Simulation summary

At the r2SCAN+rVV10 with HSE06 band edges level, the tetragonal CuBSe2 (101)/cubic LaAlO3 (110) heterointerface shows a valence band step from LaAlO3 to CuBSe2 of 2.53 eV and a conduction band step from LaAlO3 to CuBSe2 of 0.00 eV.
According to PBEsol, a two-dimensional (2D) nanosheet of InSbGeTe4 (remark: doubtful) has an ionization potential (IP) of 4.75 eV.
According to HSE06 + SOC, CB electrons in Zn2TiF8 in C2/m (remark: The electrons are so heavy that they may hop rather than move in bands, which the calculation assumes) has a thermopower at 600 K for a doping level of 1e+18 cm⁻³ of -799 uV/K, a thermopower at 600 K for a doping level of 1e+19 cm⁻³ of -601 uV/K, a thermopower at 600 K for a doping level of 1e+20 cm⁻³ of -403 uV/K and a thermopower at 600 K for a doping level of 1e+21 cm⁻³ of -209 uV/K.
At the HSE06 level, Ga2AlPAs2 in P3m1 (under biaxial strain of +1.5% in the (0001) plane, other dimensions fixed) shows a computed E_gap of 1.80 eV.
At the r2SCAN level, NiS in Fm-3m shows a shear modulus μ of 71 GPa and a modulus of elasticity of 175 GPa.
According to r2SCAN, antiferroelectric orthorhombic PbHfO3 has a hole effective mass along [001] of 0.64 m0, a hole effective mass along the b axis of 0.86 m0 and an effective mass of holes in the a direction of 1.2 m0.
At the r2SCAN+rVV10 level, the Pt (111)–MoB (110) interface (remark: this method failed its lab check) shows an interfacial work of separation of 4.28 J/m^2 and an effective work of adhesion min(W_sep, 2γ_metal) of 4.20 J/m^2.
According to r2SCAN, CaPdSn2 in P21/m has a R at λ = 450 nm of 48 %, a R at λ = 550 nm of 48 %, a R at λ = 633 nm of 48 % and a R at λ = 650 nm of 48 %.
According to MACE-MPA-0 (machine-learned potential), Fe3CoPd2 in P4/mmm has a minimum optical phonon frequency ω_min at the Γ point (imaginary modes negative) of 83.40 cm-1.
According to r2SCAN, La2Pd3PtSn2 in P3m1 has a computed E_gap of 0.00 eV.
At the r2SCAN level, Mn3Ga in Pm-3m shows an enthalpy of formation of -0.10 eV atom⁻¹.
According to r2SCAN, CaZnSn (11-24) in P63/mmc (top layer CaZnSn, then CaZnSn) has a scalar surface stress ½ Tr f (positive if tensile) of 0.6 N/m.
At the r2SCAN+U+rVV10 level, Co2ClF3 in P2/m shows a volume per atom of 13.3 Å^3/atom.
At the HSE06 level, BaSrCuScO3Te in P4/nmm shows a computed E_gap of 2.36 eV.
According to r2SCAN, LiPmPtSn in F-43m has a volume per atom of 19.7 Å^3/atom.
At the r2SCAN+SOC level, Sc6PtSe2 in P-62m shows a density of states N(E) averaged over approximately EF ± 0.2 eV of 1.029 states/eV per atom.